Formula & Symmetry & Case & Functional & Remark & Result \\
\hline
yttrium scandium arsenide YSc$_4$As$_5$ & Immm & - & r2SCAN & metallic, and in good metals electrons carry most of the heat & ratio of bulk to shear moduli (K/G) 1.50; longitudinal wave speed c$_L$ 5.80 km/s; shear sound velocity 3.45 km/s; mean acoustic wave velocity 3.82 km/s; θ$_{Debye}$ 409 K; minimum lattice thermal conductivity 0.92 W/mK \\
Ti7MoN8 & Fm-3m & (100) surface & RPBE & - & CO adsorption energy using the revised PBE functional of Hammer, Hansen and Nørskov -1.301 eV \\
PrBr$_3$ (praseodymium bromide) & P6$_3$/m & temperature: 300 K & r2SCAN+rVV10 & - & cubic anharmonicity of the forces at classical thermal amplitudes as a percentage of the harmonic term 18; four-phonon percentage of the total scattering rate of heat-carrying phonons 6; percentage of lattice thermal conductivity from wave-like tunnelling 10 \\
thallium manganese scandium telluride Tl$_3$Mn$_2$ScTe$_6$ & C2/m & - & r2SCAN+rVV10 & - & absolute value of the nuclear quadrupole coupling constant of scandium 2.41 MHz; highest nuclear quadrupole resonance frequency of scandium 0.500 MHz \\
Mn₂FeInC & No. 123 & - & r2SCAN & - & magnetic moment 0.0 μ_B/atom \\
monoclinic HfO2 & P21/c & C on O's site next to Ta on Hf's site & HSE06 & C_O–Ta_Hf(+7) may not be converged; the host may rearrange around C_O(+6); C_O(+6) may not be converged & E$_{bind}$ (energy released on pairing) for Fermi level at the host's own trapped hole's level -1.99 eV \\
Sc$_6$Si$_2$SeS$_3$ & C2/m & - & r2SCAN & - & elastic constant C$_{44}$ 83.0 GPa; elastic constant C$_{55}$ 54.0 GPa; elastic constant C$_{66}$ 52.1 GPa; elastic constant C$_{15}$ 12.7 GPa; elastic constant C$_{25}$ -8.2 GPa; elastic constant C$_{35}$ -7.4 GPa \\
vanadium sulfide V$_5$S$_4$ & I4/m & (101) surface, 5.9 Å slab & r2SCAN+D3(BJ)-ATM & - & density of states within about 0.2 eV of the Fermi energy 0.603 states/eV per atom \\
Nb$_6$WPd intermetallic & I4/mmm & (100) surface, 11.4 Å slab & HSE06 & - & theoretical band-gap energy 0.0 eV \\
MgPb$_3$Se$_2$Te$_2$ & R3m & - & GFN1-xTB (tight binding) & - & softest optical mode frequency at q = 0 (negative if unstable) 48.09 1/cm \\
ScTaO$_4$ (scandium tantalate) & Pnc2 & chlorine-for-oxygen substitution, Wyckoff site 4c, atomic coordinates 0.19, 0.21, 0.29 & r2SCAN with HSE06 band edges & further charges may be stable & ε(+/0) − E$_v$ 4.60 eV; donor ionization energy (+/0) 0.64 eV \\
Mn$_3$Pd$_{12}$In intermetallic & P4/mmm & - & r2SCAN & - & B$_0$ 161 GPa \\
Fe2Ni5Ga & P4/mmm & - & r2SCAN, harmonic & - & min. optical phonon freq. at Γ (DFT-r2SCAN, neg. if imag.) 142 1/cm; highest zone-centre mode frequency from r²SCAN, neglecting LO–TO splitting 300 1/cm; DFT (r2SCAN) frequency of the lowest-lying period-doubling lattice mode (imaginary taken as negative) 81 1/cm; frequency of the leading phonon instability in r²SCAN (negative, 0 if no mode is unstable) 0 1/cm; highest r2SCAN phonon frequency 309 1/cm; mean phonon wavenumber at the r²SCAN level 197 1/cm \\
PtTaSSe$_3$ & P3m1 & - & rVV10 & - & formation enthalpy -0.6 eV/atom \\
beryllium cobalt sulfide BeCoS$_2$ & R3m & - & HSE06 & - & theoretical band-gap energy 2.4 eV \\
Y$_5$ZrCu$_4$ intermetallic & P4/mmm & - & r2SCAN & - & ρ × λ (worst axis) 28.9 ×10⁻¹⁶ Ω m² \\
FeNiTeO$_6$ & P4$_2$nm & temperature: 300 K & r2SCAN+U & - & frequency below which phonons contribute 50% of κ$_L$ in 100 nm grains 112 1/cm; frequency below which phonons contribute 90% of κ$_L$ in 100 nm grains 257 1/cm \\
RbK₂CrO₄ & No. 42 & - & r2SCAN+SOC & - & Cr orbital moment for magnetization along the c axis -0.003 μ_B; orbital moment of Cr for a-axis magnetisation -0.018 μ_B \\
silver manganese iodide AgMn$_2$I$_6$ & P$\bar{3}$1m & - & r2SCAN+U+rVV10 & - & magnetic moment 1.0 μ_B/atom \\
InGaZnO$_4$ (IGZO) & R3m & -1% isotropic strain within the (0001) plane & r2SCAN & - & strain energy 2.304 meV per atom; average in-plane normal stress (+ tensile, − compressive) -3.038 GPa \\
titanium oxide Ti$_8$O$_{13}$ & R$\bar{3}$ & - & r2SCAN+U & - & nearest-neighbour Ti–O distance 1.89 Å \\
Ni$_4$PtGa$_3$ intermetallic & Pmma & - & r2SCAN & - & spectral reflectance R(λ) at 450 nm 47 %; spectral reflectance R(λ) at 550 nm 56 %; spectral reflectance R(λ) at 633 nm 61 %; spectral reflectance R(λ) at 650 nm 62 % \\
TbCu₂Al₃ & No. 191 & - & optB86b-vdW+U+SOC & - & density of states within about 0.2 eV of the Fermi energy 0.256 states/eV per atom; maximum local spin moment 5.890 μ_B; largest magnitude of the atomic orbital moment μ$_L$ 1.294 μ_B \\
La3ZnAl2 & P-3m1 & - & r2SCAN & - & average partial charge on lanthanum by Bader partitioning 1.11 e; average partial charge on zinc by Bader partitioning -0.90 e; average partial charge on aluminum by Bader partitioning -1.22 e \\
barium magnesium chromium hydride BaMg$_2$CrH$_8$ & P$\bar{3}$m1 & - & r2SCAN & - & hull distance 30 meV per atom; cohesion energy 2.62 eV/atom; ρ 3.08 g/cm^3 \\
tungsten osmium nitride W$_2$OsN & P$\bar{6}$m2 & - & a learned potential, on a structure that the potential relaxed and DFT didn't & - & equilibrium volume V$_0$ from ML force field relaxation only (no DFT relaxation) 12.47 Å³/atom; formation energy from a machine-learning potential on its own relaxed structure without DFT relaxation -0.233 eV/atom; machine-learned force field energy above the hull of competing phases (MLFF-optimised geometry, not optimised by DFT) -44 meV per atom \\
iron tantalum sulfide Fe$_3$Ta$_2$S$_8$ & Pbam & - & r2SCAN & - & tantalum electric field gradient (V$_{zz}$) -13.3 ×10²¹ V/m²; quadrupole asymmetry parameter for tantalum 0.47; absolute value of the nuclear quadrupole coupling constant of tantalum 1019 MHz; highest nuclear quadrupole resonance frequency of tantalum 213 MHz \\
K2Cu2ThS4 & C2/m & electrons & HSE06+SOC & - & S (300 K, doping 1e+18 cm⁻³) -547 μV K⁻¹; S (300 K, doping 1e+19 cm⁻³) -350 μV K⁻¹; S (300 K, doping 1e+20 cm⁻³) -158 μV K⁻¹; S (300 K, doping 1e+21 cm⁻³) -26 μV K⁻¹ \\
lanthanum gallium oxide La$_4$Ga$_6$O$_{15}$ & Ima2 & (100) surface, top layer half a layer of O, then La$_2$Ga$_2$O$_5$, from the bulk band edges & r2SCAN & - & surface ionization potential 6.5 eV \\
barium magnesium gallium germanide Ba$_2$MgGa$_3$Ge$_4$ & P$\bar{4}$m2 & - & r2SCAN & - & Ba 5p orbital occupancy per atom 5.9; mean energy of the filled barium 5p states measured from the Fermi level -14.15 eV; Ga 4s orbital occupancy per atom 1.2; mean energy of the filled gallium 4s states measured from the Fermi level -6.78 eV; Ga 4p orbital occupancy per atom 2.2; mean energy of the filled gallium 4p states measured from the Fermi level -4.22 eV \\
CrRh3 & P63/mmc & - & r2SCAN & - & chromium electric field gradient (V$_{zz}$) -0.05 ×10²¹ V/m²; quadrupole asymmetry parameter for chromium 0.00; absolute value of the nuclear quadrupole coupling constant of chromium 0.169 MHz; highest nuclear quadrupole resonance frequency of chromium 0.085 MHz; rhodium electric field gradient (V$_{zz}$) -0.89 ×10²¹ V/m²; quadrupole asymmetry parameter for rhodium 0.77 \\
Rh3Sb2As2 & P21/c & - & r2SCAN & - & formation enthalpy -0.5 eV/atom \\